Calculations on Co4PdZn5 (P21) with DFT-PBEsol yield a unit cell volume of 245.0 Å³ and a number of formula units Z of 2.

Calculations on Zn2SSe (P-4m2) with vdW-DF-cx yield a unit cell volume of 84.14 Å³ and a number of formula units Z of 1.